compound & space group & method & result \\
\hline
Tb2PdO4 & Cmce, #64 & r2SCAN & unit cell volume 372.4 Å³; number of formula units Z 4 \\
SrHf2N3 & P-3m1, #164 & r2SCAN & unit cell volume 79.44 Å³; number of atoms in the cell 6 \\